Computed values

thallium arsenic selenide [No. 160] by OFR2 → cell volume V (hexagonal axes) 599.0 Å³, number of formula units Z 3, volume per atom 28.52 Å³